DFT results

We ran HSE06 on a calcium hexafluorotitanate(110) slab in Fm-3m (top layer 2 F, then CaTiF2, from the bulk band edges) and found that its surface electron affinity is 3.97 eV.

When a RhSi3P3(001) slab in P21 (top layer P, then SiP, from the bulk band edges) is calculated with HSE06, the surface electron affinity is 4.13 eV.

We ran r²SCAN on an ordered In0.5Ga0.5AlO3(001) slab in C2/c (slab thickness = 5.2 Å) and found that its surface electron affinity is 4.95 eV.

We ran r²SCAN on a copper selenophosphate(110) slab in I-42m (top layer CuPSe2, then Se, from the bulk band edges) and found that its surface electron affinity is 5.33 eV.

When a (11-20) film of RbRuF6 (about 8 Å thick) is calculated with HISS, the electron affinity is 6.22 eV.

When a Sr2Mn2SnO8(110) slab in C2/m (top layer O, then O and Sr, from the bulk band edges) is calculated with HSE06, the surface electron affinity is 2.83 eV.

When a ScTiTaO6(100) slab in P42nm (slab thickness = 4.7 Å) is calculated with GAM, the surface electron affinity is 4.41 eV.

When an ordered Rb0.5Li0.5F(110) slab in C2/c (top layer LiF, then RbF, from the bulk band edges) is calculated with r²SCAN, the surface electron affinity is 0.39 eV.

We ran r²SCAN on an YCu7O12(211) slab in Im-3 (top layer O, then O, from the bulk band edges) and found that its surface electron affinity is 5.31 eV.

We ran LDA on a BiGaO3(100) slab in Pnma (slab thickness = 8.4 Å) and found that its surface electron affinity is 3.62 eV.

We ran r²SCAN on an ordered ZnSn0.5Si0.5As2(101) slab in I-42m (top layer Sn, then As, from the bulk band edges) and found that its surface electron affinity is 4.09 eV.

We ran HSE06 on the (11-20) surface of BaAuZnIn in R3m (4.5 Å film) (remark: doubtful: this k-mesh is coarse for a metal) and found that its surface electron affinity is 3.37 eV.

We ran HSE06 on the (11-1) surface of TaO2 in P21/c (ending in O over O and Ta, from the bulk band edges) and found that its surface electron affinity is 3.24 eV.

When a SrMn(CO3)2(01-12) slab in R-3 (top layer half a layer of O, then C, O, half a layer of O and SrMn, from the bulk band edges) is calculated with r2SCAN+U, the surface electron affinity is 2.07 eV.

When a SmTiO3Cl(100) slab in C2/m (top layer O, then TiCl, from the bulk band edges) is calculated with r²SCAN (remark: 4f levels left out), the surface electron affinity is 4.13 eV.

We ran HSE06 on a sheet of VSe2 and found that its electron affinity is 4.96 eV.

When the (01-18) surface of PbSnTe2 in R3m (ending in Sn over Te, from the bulk band edges) is calculated with HSE06, the surface electron affinity is 3.79 eV.

When a thorium germanate(110) slab in I41/a (top layer 2 O, then ThGe, from the bulk band edges) is calculated with r²SCAN, the surface electron affinity is 2.30 eV.

We ran HSE06 on an ordered AgGaTe1.5S0.5(110) slab in C2 (top layer Te, then Ga, Te and Ga, from the bulk band edges) and found that its surface electron affinity is 4.12 eV.

We ran r2SCAN+rVV10 on a K2PtTe2(010) slab in Immm (top layer Te, then K2Pt, from the bulk band edges) and found that its surface electron affinity is 3.91 eV.

We ran r2SCAN+rVV10 on the (001) surface of LiCrGe2O6 in C2/c (10.2 Å film) and found that its surface electron affinity is 4.87 eV.

We ran LDA on a Ta3O7F(010) slab in Cmmm (slab thickness = 16.0 Å) and found that its surface electron affinity is 3.67 eV.

We ran r2SCAN+rVV10 on a SrMg2Bi2(10-10) slab in P-3m1 (top layer half a layer of Sr, then MgBi, from the bulk band edges) and found that its surface electron affinity is 2.00 eV.

When an ordered CuAlTe0.5Se1.5(110) slab in C2 (top layer Te, then Al, from the bulk band edges) is calculated with HSE06, the surface electron affinity is 3.69 eV.

We ran HSE06 on a Ba3LaIrO6(11-20) slab in R-3c (top layer 2 Ba, then 2 O, from the bulk band edges) and found that its surface electron affinity is -0.15 eV.

We ran HSE06 on a germanium difluoride(010) slab in P212121 (top layer half a layer of Ge, then F, F, F, F, 2 Ge and F, from the bulk band edges) and found that its surface electron affinity is 1.84 eV.

We ran r²SCAN on a rubidium tetrafluoroberyllate(100) slab in Pnma (top layer Rb, then F, from the bulk band edges) and found that its surface electron affinity is -1.11 eV.

We ran r²SCAN on an Y3Cu3Sb4(110) slab in I-43d (top layer half a layer of Sb, then YCu, from the bulk band edges) and found that its surface electron affinity is 4.33 eV.

We ran HSE06 on a Li2CdSiO4(110) slab in Pmn21 (top layer Cd, then O, from the bulk band edges) and found that its surface electron affinity is 1.97 eV.

When a Sr2Cu3O4Cl2(103) slab in I4/mmm (top layer Cu, then O2Cl, from the bulk band edges) is calculated with HSE06, the surface electron affinity is 2.73 eV.

We ran r²SCAN on a CaYCuSe3(011) slab in Cmcm (top layer Cu, then Se, from the bulk band edges) and found that its surface electron affinity is 4.40 eV.

We ran HSE06 on a hexagonal elpasolite Cs2NaCrF6(11-20) slab (top layer 2 F, then Cs2NaCrF2, from the bulk band edges) and found that its surface electron affinity is 1.71 eV.